Computed values

RPBE run on wurtzite zinc monoxide, -1.5% biaxial strain in the (0001) plane finished: theoretical band gap = 1.1 eV; vs observed: unstrained ZnO (P63mc): band gap = 3.37 eV (300 K)